Simulation summary

formula	space group	functional	result
PrScSiO5	P-1	DFT-r2SCAN	unit cell volume 204.0 Å³; number of atoms in the cell 16; volume per atom 12.75 Å³
BaHgAsF	P4/nmm, #129	DFT-PBEsol	volume of the conventional unit cell (Z = 2) 180.0 Å³
NbSn2	I4/mcm, #140	DFT-PBEsol	cell volume V (Z = 4) 262.2 Å³; volume per atom 21.85 Å³
Sn5Si3	P-4m2, #115	MACE-MPA-0 (machine-learned potential)	unit cell volume 232.2 Å³; number of atoms in the cell 8
ScZr2B4N	R3m, #160	DFT-r2SCAN	unit-cell volume (hexagonal axes) 254.2 Å³; number of formula units Z 3
TeSeO4	Ima2	DFT-HSE06	volume of the unit cell 388.3 Å³; number of atoms in the cell 24; volume per atom 16.18 Å³
Ga3AlO6	R32, #155	DFT-PBEsol	cell volume V (hexagonal axes) 566.3 Å³; number of atoms in the cell 60; volume per atom 9.439 Å³
Li4SrS2Br2	P4/mmm, #123	SevenNet-0+D3(BJ) (machine-learned potential)	unit cell volume 199.6 Å³; number of atoms in the cell 9
CoPd5Si3	I-4m2, #119	DFT (LDA)	volume of the unit cell 255.8 Å³; number of formula units Z 2
ErNi2Si2	I4/mmm, #139	DFT-r2SCAN	volume of the conventional unit cell 144.9 Å³; number of atoms in the cell 10
cubic strontium fluoride	-	DFT-PBEsol	unit-cell volume 190.4 Å³; number of formula units Z 4; volume per atom 15.87 Å³
InAlN2	I-42d, #122	DFT-r2SCAN	volume of the unit cell 203.6 Å³; number of formula units Z 4
MgMn2Se4	Fd-3m, #227	DFT-r2SCAN	unit-cell volume (Z = 8) 1276 Å³
TiRhIrCu	Pmmm	DFT-r2SCAN	unit-cell volume (4 atoms) 54.24 Å³
RbInH4	I-4m2, #119	DFT-PBEsol	cell volume V 216.1 Å³; number of formula units Z 2
SrPbS2	P4/mmm, #123	MS1	cell volume (4 atoms) 109.4 Å³